DFT results

HgTe (space group F-43m) by B3PW91 → unit cell volume 286.7 Å³, number of atoms in the cell 8
Ga2AlPAs2 (space group I-4m2) by LDA → cell volume V 258.8 Å³, number of formula units Z 2, volume per atom 21.56 Å³
BaMg2S3 (space group Cmc2_1) by r2SCAN → unit cell volume (Z = 4) 658.6 Å³
KBa4Np3O12 (space group Im-3m) by r2SCAN → unit cell volume 693.6 Å³, number of atoms in the cell 40, volume per atom 17.34 Å³
Pd4Ag3Al (space group I4/mmm) by MACE-MPA-0 (machine-learned potential) → unit cell volume (Z = 2) 257.8 Å³
KLaZrSnO6 (space group I-4) by PBEsol → conventional cell volume (20 atoms) 269.2 Å³
GaSb (space group P63/mmc) by PET-OMat-S (machine-learned potential) → volume of the conventional unit cell 97.82 Å³, number of formula units Z 2, volume per atom 24.46 Å³
Cu2ZrO4 (space group I4_1/a) by r2SCAN+rVV10 → volume of the conventional unit cell 282.2 Å³, number of atoms in the cell 28
SrRhHgGa2 (space group P4/mmm) by r2SCAN → unit cell volume 119.3 Å³, number of atoms in the cell 5
Mg4Ag2Au4InPb (space group P2/m) by r2SCAN → cell volume (12 atoms) 228.1 Å³
ZrIrAgAl (space group F-43m) by HSE12s → unit-cell volume (16 atoms) 267.3 Å³, volume per atom 16.71 Å³
Fe2NiAl3 (space group Pmmm) by r2SCAN → volume of the unit cell 74.46 Å³, number of atoms in the cell 6
BaSb2 (space group P2_1/m) by PBEsol → unit cell volume (6 atoms) 205.0 Å³, volume per atom 34.16 Å³
Al5P4As (space group R3m) by GFN1-xTB (tight binding) → unit-cell volume (hexagonal axes, 30 atoms) 644.1 Å³
Ce3NiSiS7 (space group P6_3) by r2SCAN → unit cell volume (24 atoms) 519.6 Å³
Ra3(AsO4)2 (space group P-3) by r2SCAN → volume of the conventional unit cell (Z = 1) 293.0 Å³
AuPS (space group Pnma) by r2SCAN → unit-cell volume 271.3 Å³, number of atoms in the cell 12
FeTaO2S2 (space group P2/m) by PET-OMat-S (machine-learned potential) → volume of the conventional unit cell 91.79 Å³, number of atoms in the cell 6
PdPtSn4 (space group P4/mmm) by r2SCAN → unit cell volume 135.9 Å³, number of formula units Z 1
In3GaPAs3 (space group Cm) by PBEsol → cell volume 418.0 Å³, number of atoms in the cell 16, volume per atom 26.12 Å³
RaAl2Ge2 (space group P-3m1) by r2SCAN → unit cell volume 129.3 Å³, number of atoms in the cell 5
NiTe (space group P63/mmc) by PBE → unit cell volume 154.3 Å³, number of atoms in the cell 8
BaNi2O2 (space group I4_1/amd) by r2SCAN → cell volume (Z = 4) 321.6 Å³
CdGaAlSiAs4 (space group Pc) by r2SCANh → cell volume (Z = 2) 371.8 Å³
Zn2GeO4 (space group R-3) by PBEsol → volume of the conventional unit cell (hexagonal axes) 1675 Å³, number of atoms in the cell 126
Sc3Ru4Al (space group Pmmm) by r2SCAN → cell volume 124.2 Å³, number of atoms in the cell 8
Hf2TiIrO8 (space group C2/m) by PBEsol → cell volume (Z = 2) 276.0 Å³, volume per atom 11.50 Å³
CsAlS2 (space group Fd-3m) by PBEsol → cell volume V 1034 Å³, number of formula units Z 8
BTeF (space group P3m1) by r2SCAN+D3(BJ) → volume of the conventional unit cell 58.90 Å³, number of formula units Z 1
BaSr3SeTe3 (space group Amm2) by r2SCAN → volume of the conventional unit cell (16 atoms) 600.8 Å³, volume per atom 37.55 Å³
CdI2-type MgI2 by vdW-DF2 → cell volume V (3 atoms) 113.3 Å³
Ba2LuTaO6 (space group I4/m) by r2SCAN → volume of the unit cell 295.8 Å³, number of atoms in the cell 20, volume per atom 14.79 Å³